First-principles data

Br₅CdK₂Li (Cmc2₁)
functional: r²SCAN+rVV10
energy separation between the two highest valence bands: 0.00 eV

CdPSe3 on BiOBr
functional: r²SCAN+rVV10 with HSE06 band edges
remark: this method failed a lab check: barrier for holes
VBO (BiOBr − CdPSe₃): -1.70 eV

CeP₄PuY₂ (P2/m)
functional: r²SCAN
Y–P nearest-neighbor distance: 2.85 Å
Pu–P nearest-neighbor distance: 2.88 Å
Ce–P nearest-neighbor distance: 2.91 Å

ordered Mg₀.₅Zn₀.₅O (Pna2₁)
functional: r²SCAN
conduction band edge slope dE_c/dT at room temperature with fixed lattice parameters: -0.21 meV/K
conduction band edge shift due to zero-point motion in a fixed cell: -124 meV
CB edge energy shift ΔEc at room temperature excluding lattice expansion: -158 meV